{"formula": "monoclinic Sc2Te3 (scandium sesquitelluride)", "sg": "C2/c, #15", "xc": "r2SCAN+rVV10", "effective mass mn* for electrons 2° away from [101] [m0]": 0.24, "b-axis electron effective mass [m0]": 0.27, "electron effective mass along [10−1] [m0]": 1.7}
{"formula": "monoclinic ThTlTe2Br", "sg": "P2_1/m, #11", "xc": "r2SCAN+rVV10", "b-axis electron effective mass [m0]": 0.47, "electron effective mass along the a axis [m0]": 1.7}
{"formula": "K4Dy3PuS8", "sg": "R-3m", "xc": "r2SCAN+rVV10", "in-plane (ab) electron effective mass [m0]": 6.0}
{"formula": "monoclinic HgN3 (mercury(I) azide)", "sg": "P2_1/c, #14", "xc": "r2SCAN+rVV10", "b-axis electron effective mass [m0]": 1.2, "effective mass mn* for electrons 14° away from [101] [m0]": 1.6, "effective mass mn* for electrons 19° away from [10−1] [m0]": 3.6}
{"formula": "orthorhombic Be3Rb2S4", "sg": "Ibam, #72", "xc": "r2SCAN meta-GGA", "b-axis electron effective mass [m0]": 0.45, "electron effective mass along the a axis [m0]": 0.45, "me* along c [m0]": 0.58}
{"formula": "orthorhombic AlMgF5", "sg": "P2_12_12_1, #19", "xc": "r2SCAN meta-GGA", "b-axis electron effective mass [m0]": 0.54, "me* along c [m0]": 0.54, "electron effective mass along the a axis [m0]": 0.55}
{"formula": "orthorhombic Bi2PdNaCs", "sg": "Cmcm, #63", "xc": "r2SCAN+rVV10", "electron effective mass along the a axis [m0]": 0.11, "me* along c [m0]": 0.75, "b-axis electron effective mass [m0]": 3.8}
{"formula": "hexagonal Be2ZnBaO4", "sg": "P-62c, #190", "xc": "r2SCAN meta-GGA", "in-plane (ab) electron effective mass [m0]": 0.48, "me* along c [m0]": 1.0}
{"formula": "monoclinic GaBiGeO5", "sg": "C2/c, #15", "xc": "r2SCAN meta-GGA", "effective mass mn* for electrons 3° away from [101] [m0]": 0.50, "effective mass mn* for electrons 6° away from [10−1] [m0]": 1.5, "b-axis electron effective mass [m0]": 1.9}
{"formula": "orthorhombic Cu2SrSiS4", "sg": "I222, #23", "xc": "r2SCAN meta-GGA", "me* along c [m0]": 0.37, "electron effective mass along the a axis [m0]": 0.49, "b-axis electron effective mass [m0]": 0.59}
{"formula": "triclinic C12H28O4P2PtS4", "sg": "P-1, #2", "xc": "r2SCAN+rVV10", "electron effective mass along the a axis [m0]": 2.5}
{"formula": "orthorhombic PdCs2Br3Cl", "sg": "Amm2, #38", "xc": "r2SCAN+rVV10", "b-axis electron effective mass [m0]": 0.73, "me* along c [m0]": 0.84, "electron effective mass along the a axis [m0]": 32}
{"formula": "tetragonal Pr4Si2O7Se3", "sg": "I4_1/amd, #141", "xc": "r2SCAN meta-GGA", "in-plane (ab) electron effective mass [m0]": 2.8, "me* along c [m0]": 0.97}
{"formula": "RbAl(NH2)4", "sg": "P4/n", "xc": "r2SCAN+rVV10", "in-plane (ab) electron effective mass [m0]": 0.42, "me* along c [m0]": 0.45}
{"formula": "rhombohedral Bi2PbPo4", "sg": "R-3m, #166", "xc": "r2SCAN+rVV10", "in-plane (ab) electron effective mass [m0]": 0.071, "me* along c [m0]": 0.12}
{"formula": "rutile zinc difluoride", "xc": "r2SCAN meta-GGA", "in-plane (ab) electron effective mass [m0]": 0.47, "me* along c [m0]": 0.43}
{"formula": "triclinic MgCr2O10P2", "sg": "P1, #1", "xc": "r2SCAN+U", "me* along c [m0]": 0.22}
{"formula": "triclinic Cu5Mn2P4O18H2", "sg": "P-1, #2", "xc": "r2SCAN+U", "effective mass of electrons at an angle of 8° to the crystallographic c axis [m0]": 12}
{"formula": "monoclinic Nd2(CN2)3 (neodymium(III) carbodiimide)", "sg": "C2/m, #12", "xc": "r2SCAN meta-GGA", "effective electron mass along c* [m0]": 0.33, "b-axis electron effective mass [m0]": 2.5, "electron effective mass along the a axis [m0]": 3.6}
{"formula": "monoclinic VRb3O3S", "sg": "P2_1/m, #11", "xc": "r2SCAN meta-GGA", "b-axis electron effective mass [m0]": 4.0, "effective mass mn* for electrons 19° away from [10−1] [m0]": 5.5, "electron effective mass along [101] [m0]": 8.4}
{"formula": "triclinic C10H12IN3O", "sg": "P-1, #2", "xc": "r2SCAN+rVV10", "electron effective mass me* (5° off the b-axis) [m0]": 6.2, "me* at 7° from a [m0]": 12, "conduction-band effective mass at 5° from the normal to the (001) plane [m0]": 22}
{"formula": "BiMnNbO5", "sg": "P-1", "xc": "r2SCAN+U", "electron effective mass along [11−1] [m0]": 1.7, "effective mass mn* for electrons 15° away from [111] [m0]": 2.2, "effective mass mn* for electrons 12° away from [1−10] [m0]": 6.0}
{"formula": "monoclinic ErDy2Li3S6", "sg": "C2/m, #12", "xc": "r2SCAN meta-GGA", "electron effective mass along the a axis [m0]": 0.43, "b-axis electron effective mass [m0]": 0.44, "effective electron mass along c* [m0]": 0.55}
{"formula": "tetragonal Cu2Te2O5Br2", "sg": "P-4, #81", "xc": "r2SCAN meta-GGA", "in-plane (ab) electron effective mass [m0]": 14, "me* along c [m0]": 13}
{"formula": "triclinic AgBSe2", "sg": "P-1, #2", "xc": "r2SCAN+rVV10", "electron effective mass me* (15° off the b-axis) [m0]": 0.26, "electron effective mass at 20° from the normal to the bc plane [m0]": 0.94, "effective mass of electrons at an angle of 20° to the crystallographic c axis [m0]": 3.4}
{"formula": "Cs3Al2As3", "sg": "P21/m", "xc": "r2SCAN+rVV10", "conduction-band effective mass at 3° from the normal to the (001) plane [m0]": 0.41, "b-axis electron effective mass [m0]": 0.52, "me* at 3° from a [m0]": 0.72}
{"formula": "orthorhombic C5H9NO4", "sg": "Ibam, #72", "xc": "r2SCAN+rVV10", "electron effective mass along the a axis [m0]": 4.4, "b-axis electron effective mass [m0]": 13, "me* along c [m0]": 13}
{"formula": "NaTlTcBr6", "sg": "P-31c", "xc": "r2SCAN+rVV10", "in-plane (ab) electron effective mass [m0]": 5.4, "me* along c [m0]": 6.8}
{"formula": "rhombohedral InAuS2", "sg": "R-3m, #166", "xc": "r2SCAN meta-GGA", "in-plane (ab) electron effective mass [m0]": 0.28, "me* along c [m0]": 0.16}
{"formula": "tetragonal Np2O2BrCl", "sg": "P4mm, #99", "xc": "r2SCAN meta-GGA", "in-plane (ab) electron effective mass [m0]": 1.2, "me* along c [m0]": 2.4}
{"formula": "Mg2FeTaO6", "sg": "R3", "xc": "r2SCAN+U", "in-plane (ab) electron effective mass [m0]": 29}
{"formula": "YMnInSe3", "sg": "Cmcm", "xc": "r2SCAN+rVV10", "me* along c [m0]": 1.1, "b-axis electron effective mass [m0]": 2.5, "electron effective mass along the a axis [m0]": 3.1}